When Ti2PdAu intermetallic (Fm-3m) is calculated with HSE, the volume of the conventional unit cell is 262.2 Å³ and the number of formula units Z is 4.
We ran rVV10 on orthorhombic CuGeO3 (Pmma) (remark: not the ground state) and found that its volume of the conventional unit cell (Z = 2) is 123.4 Å³.
When the cadmium platinum hydride CdPtH6 (R-3) is calculated with mBEEF, the volume of the conventional unit cell (hexagonal axes) is 241.2 Å³ and the number of formula units Z is 3.
We ran GGA-PBEsol on VMo3 (Fm-3m) and found that its volume of the conventional unit cell is 235.5 Å³, its number of formula units Z is 4 and its volume per atom is 14.72 Å³.
When HfSnPtTe6 (P3m1) is calculated with vdW-DF3-opt2, the volume of the conventional unit cell is 263.5 Å³ and the number of formula units Z is 1.
When Ga3AlAs4 (Cm) is calculated with MACE-MPA-0 (machine-learned potential), the volume of the conventional unit cell is 381.4 Å³ and the number of formula units Z is 2.
When Ag15In4Sn intermetallic (P4/mmm) is calculated with r²SCAN, the volume of the conventional unit cell (20 atoms) is 369.0 Å³.
We ran revTPSS on ScAg2Cd intermetallic (Fm-3m) and found that its volume of the conventional unit cell (16 atoms) is 295.7 Å³ and its volume per atom is 18.48 Å³.